- Li<sub>7</sub>Ni<sub>2</sub>N<sub>3</sub> in P-3m1: r2SCAN meta-GGA total spin moment 0.00 μB/formula unit